{"formula": "Ag8Os13Te26", "sg": "C2/m", "xc": "r²SCAN+rVV10", "unit cell volume [Å³]": 2089, "number of atoms in the cell": 94, "volume per atom [Å³]": 22.22}
{"formula": "NiFe", "sg": "R-3m", "xc": "PBEsol", "volume of the conventional unit cell (hexagonal axes, 6 atoms) [Å³]": 64.69}
{"formula": "PtPdNiSi6", "sg": "Imm2", "xc": "r2SCAN", "unit cell volume (Z = 2) [Å³]": 270.0}
{"formula": "BiOBr", "sg": "Pnma", "xc": "r²SCAN+D3(BJ)", "cell volume V [Å³]": 262.0, "number of atoms in the cell": 12}
{"formula": "Ta3B2", "sg": "P4/mbm", "xc": "SevenNet-0 (machine-learned potential)", "unit cell volume (10 atoms) [Å³]": 127.5}
{"formula": "AuCd2GaO4", "sg": "Aem2", "xc": "PBEsol", "conventional cell volume (Z = 4) [Å³]": 477.2}
{"formula": "LaNiSi2", "sg": "Cmcm", "xc": "r2SCAN", "conventional cell volume [Å³]": 287.8, "number of atoms in the cell": 16}
{"formula": "Pt3Cu", "sg": "I4/mmm", "xc": "MACE-MPA-0 (machine-learned potential)", "cell volume V (Z = 2) [Å³]": 117.7}
{"formula": "NiSi", "sg": "Pmmn", "xc": "SevenNet-l3i5 (machine-learned potential)", "remark": "doubtful: it relaxed to a cell whose proportions differ from the given one's by over 8%", "unit cell volume [Å³]": 46.65, "number of formula units Z": 2}
{"formula": "C10H15N5O6PbS2", "sg": "P-1", "xc": "r²SCAN+rVV10", "unit-cell volume (Z = 2) [Å³]": 787.0}
{"formula": "PdAu4Al", "sg": "Amm2", "xc": "SevenNet-0 (machine-learned potential)", "remark": "doubtful: it relaxed to a cell whose proportions differ from the given one's by over 8%", "volume of the conventional unit cell (Z = 2) [Å³]": 204.9}
{"formula": "Fe2Pt", "sg": "I41/amd", "xc": "r2SCAN", "unit cell volume (Z = 8) [Å³]": 321.1, "volume per atom [Å³]": 13.38}